{"compound": "BaIr2Ga3", "space_group": "Cmcm, No. 63", "method": "DFT-r2SCAN", "width of the photon-energy range with hyperbolic dispersion [eV]": 0.00, "average interband contribution to Im(ε) in the 800–2500 nm range": 39}
{"compound": "Mg2Ta2Ir3", "space_group": "R-3m, No. 166", "system": "Ru_Ir (11-fold site), 1 out of 12", "method": "r²SCAN-L", "remark": "doubtful: it includes the strain energy of another functional's geometry", "ΔE_sub [eV]": 0.8}
{"compound": "CaAu2F12", "space_group": "P-4m2, No. 115", "method": "r²SCAN+rVV10 shifted to the HSE06 gap", "n(0)": 1.72, "ε∞": 2.95, "589 nm refractive index": 1.76, "zero-frequency electronic birefringence Δn(0)": 0.005, "refractive-index anisotropy at 589 nm": 0.001, "Vd": 21}
{"compound": "Hf2Ru3Ga", "space_group": "P4/mmm, No. 123", "method": "DFT-r2SCAN", "Drude plasma energy ħΩ_p [eV]": 4.75, "Fermi velocity vF (rms) [×10⁵ m/s]": 6.14, "resistivity–mean free path product (ρλ) [×10⁻¹⁶ Ω m²]": 14.6, "ωp,min [eV]": 4.66, "maximum plasma frequency [eV]": 4.79, "product of bulk resistivity and mean free path (ρ0λ) along the optimal axis [×10⁻¹⁶ Ω m²]": 13.8}
{"compound": "ZrMoTe4", "space_group": "Pmmn, No. 59", "method": "r²SCAN+rVV10", "minimum optical phonon frequency ω_min at the Γ point (imaginary modes negative) [1/cm]": 18.04}
{"compound": "Sc4IrPd2Sn", "space_group": "R-3m, No. 166", "method": "DFT-r2SCAN", "width of the photon-energy range with hyperbolic dispersion [eV]": 0.00, "average interband contribution to Im(ε) in the 800–2500 nm range": 39}
{"compound": "Ca2CoRhN2", "space_group": "Pmmm, No. 47", "method": "DFT-r2SCAN", "elastic stiffness C44 [GPa]": 40.9, "elastic stiffness C55 [GPa]": 42.1, "elastic stiffness C66 [GPa]": 34.2}
{"compound": "Mg5CdSe6", "space_group": "P31m, No. 157", "method": "DFT-r2SCAN", "maximum zone-centre vibrational frequency of the computational cell [1/cm]": 292.9, "enthalpy of mixing ΔH_mix from the P63mc end members CdSe and MgSe [meV/atom]": 0.895}
{"compound": "TaReMoP3", "space_group": "Cm, No. 8", "method": "DFT-r2SCAN", "mean Re-site bond distance (CN = 6) [Å]": 2.456}
{"compound": "Ba2PtIrN2", "space_group": "Pmmm, No. 47", "method": "DFT-r2SCAN", "shear modulus G [GPa]": 46.9, "tensile modulus [GPa]": 123, "Poisson ratio (ν)": 0.31, "density ρ [g/cm³]": 9.17, "hydrostatic bulk modulus [GPa]": 100, "Ranganathan–Ostoja-Starzewski anisotropy index": 2.3}
{"compound": "Th3Ni2B2C3", "space_group": "I4/mmm, No. 139", "method": "DFT-r2SCAN", "L*": 72, "a* (CIELAB colour)": -2, "CIELAB b* (+ yellow, − blue)": 0.00, "C* (CIELAB color)": 2}
{"compound": "TlSrSbI6", "space_group": "P312", "method": "r²SCAN+rVV10", "ΔE(VB1–VB2) [eV]": 0.62}